crystal; space group; theory; result
NbNiSr2O6; I4/m; r²SCAN+U; "conventional cell volume 241.2 Å³; number of formula units Z 2"
LaCoGe3; I4mm; vdW-DF2; "volume of the unit cell 210.7 Å³; number of atoms in the cell 10; volume per atom 21.07 Å³"
AlLi3F6; R3; DFT-PBE; "volume of the unit cell (hexagonal axes) 292.5 Å³; number of atoms in the cell 30"
InCuPdZr; P4/nmm; DFT-r2SCAN; volume of the conventional unit cell (Z = 2) 136.7 Å³
AlGaInAs3; P3m1; DFT-PBE; "unit-cell volume (6 atoms) 154.3 Å³; volume per atom 25.72 Å³"
H-phase Ti2CS; -; DFT-r2SCAN; conventional cell volume (Z = 2) 99.66 Å³
Au4La3Ge4; Pmmn; DFT-PBEsol; "conventional cell volume 487.3 Å³; number of formula units Z 2; volume per atom 22.15 Å³"
RbKTeSe; P3m1; DFT (LDA); "volume of the conventional unit cell 145.3 Å³; number of formula units Z 1"
MgGeO2(OH)2; Pm; r²SCAN+rVV10; "cell volume V 62.40 Å³; number of formula units Z 1"
TlSm2H2; I4/mmm; DFT-r2SCAN; unit-cell volume (Z = 2) 188.2 Å³
SnCaS2; P4/nmm; DFT-HSE06; unit-cell volume (Z = 2) 193.0 Å³
PdK2Br4; P4/mmm; optB86b-vdW; "unit-cell volume 229.5 Å³; number of atoms in the cell 7"